Simulation summary

crystal; theory; result
GeI2/WTeSe vdW heterojunction; r2SCAN+rVV10 with HSE06 band edges; barrier height for electrons going from WTeSe to GeI2 0.300 eV
MgI2/ZrSSe vdW heterojunction; r2SCAN+rVV10 with HSE06 band edges; barrier height for electrons going from ZrSSe to MgI2 2.44 eV